Simulation summary

revTPSS gives cubic Al16GeSb15 (space group I-43m) a magnetic moment of 0.00 μB/formula unit.

HSE06 gives orthorhombic calcium azide (space group Fddd) a net moment per formula unit of 0.00 μB.

r2SCAN gives orthorhombic MgMnPt2 (space group Cmmm) a magnetic moment of 0.00 μB/formula unit.

r2SCAN gives Sc2ZrN2 (space group Immm) a total magnetic moment of 0.00 μB per formula unit.

PBE0 predicts that rhombohedral strontium fluorosilicate (space group R-3m) has a total magnetic moment of 0.00 μB per formula unit.

r2SCAN+rVV10 gives tetragonal MnCu4C2S2 (space group P-42m) a total magnetic moment per formula unit of 0.00 μB.

r2SCAN predicts that tetragonal LaRuSi (space group P4/nmm) has a net magnetic moment of 0.00 μB/formula unit.

LDA predicts that cubic Sr2FeMnO6 (space group Fm-3m) has a magnetic moment of 6.41 μB/formula unit.

r2SCAN gives monoclinic Mn4Si3 (space group P2/m) a total magnetic moment per formula unit of 10.28 μB.

r2SCAN+U predicts that FeTiReO7 (space group R3) has a net moment of 0.00 μB/formula unit.

r2SCAN+rVV10 predicts that Bi3O4Br (space group P2/c) has a net moment of 0.00 μB per formula unit.

HSEsol gives CsLaS2 (space group R-3m) a magnetic moment of 0.00 μB per formula unit.